Calculated properties

* monoclinic intermetallic Sr$_2$PdCu (P2$_1$/m): r2SCAN unit cell volume (8 atoms) 221.9 Å³